DFT results

compound, space group, system, theory, remark, result
(010) CuBaO₂ surface, "Cmcm, orthorhombic", "O-terminated, with Ba beneath, from the bulk band edges", DFT (r2SCAN), -, surface ionisation energy 2.62 eV
(001) orthorhombic TiGd₂O₅ surface, -, "O-terminated, with Gd beneath, from the bulk band edges", DFT (r2SCAN), -, surface ionisation energy 5.85 eV
(101) stannite-type SnZnAg₂S₄ surface, -, "Ag-terminated, with S beneath, from the bulk band edges", DFT (r2SCAN), -, surface ionisation energy 6.04 eV
(101) tetragonal WNiSr₂O₆ surface, -, "terminated by a half-occupied layer of Ni, with O beneath, from the bulk band edges", r2SCAN+U, -, surface ionisation energy 5.01 eV
(201) MnZnGeO₄ surface, "Pnma, orthorhombic", -, r2SCAN+U+rVV10, -, surface ionisation energy 5.53 eV
(100) PbCs₂Br₄ surface, "C2/m, monoclinic", 18.7 Å film, HISS+SOC, -, surface ionisation energy 6.14 eV
CsRbZn2P2, P-3m1, "(11-20) surface, 8.1 Å film", DFT (LDA), -, surface ionisation energy 3.48 eV
(001) tetragonal Na₃SbS₄ surface, -, 10.8 Å film, DFT-PBEsol, -, surface ionisation energy 6.18 eV
PtAsP, P213, "(210) surface, ending in P over P and 2 Pt, from the bulk band edges", DFT (r2SCAN), -, surface ionisation energy 5.37 eV
(101) AgPdS₂O₈ surface, "C2/m, monoclinic", "terminated by 4 O, with S beneath, from the bulk band edges", hybrid DFT (HSE06), -, surface ionisation energy 8.10 eV
Bi₂NiF₈, -, "V_{F}⁰ (next to 2 Ni) in a sheet, 33-atom cell", DFT (r2SCAN), doubtful, ionisation energy 4.90 eV
(010) MnCs₂S₂ surface, "Ibam, orthorhombic", -, DFT (r2SCAN), -, surface ionisation energy 2.62 eV